Crystal & Symmetry & Theory & Result \\
\hline
monoclinic ZrTeS₄ & C2/m & r²SCAN+D3(BJ) & unit cell volume 284.8 Å³; number of formula units Z 2 \\
orthorhombic ScAlN₂ & Amm2 & GGA-PBEsol & unit cell volume 237.2 Å³; number of formula units Z 6 \\
Zr3Sc3Sn2 & Fmmm & PET-MAD-S 1.6 (machine-learned potential) & unit cell volume 714.0 Å³; number of formula units Z 4 \\
tetragonal MoNb₂CN₂ & I4/mmm & r²SCAN+D3(BJ)+SOC & unit cell volume 127.4 Å³; number of atoms in the cell 12 \\